First-principles data

PET-MAD, harmonic, on a structure that the potential relaxed and DFT didn't predicts that orthorhombic Mg₃VN₂Se₂ (space group Pca2₁) has a ratio of the lowest phonon gap's upper edge to its lower (1 if there is no gap) by a learned potential of 1.19, a zero-point energy by a learned potential of 53.2 meV per atom and a vibrational entropy at 298 K by a learned potential of 196.0 J/(mol K).
r²SCAN+rVV10 predicts that hexagonal BaPtTe (space group P6₃/mmc) has a vibrational entropy (50 K) of 29.1 J/(mol K), a vibrational entropy (100 K) of 67.5 J/(mol K), a vibrational entropy (200 K) of 114.9 J/(mol K), a vibrational entropy (298 K) of 144.0 J/(mol K), a vibrational entropy (600 K) of 195.9 J/(mol K) and a vibrational entropy (1000 K) of 234.0 J/(mol K).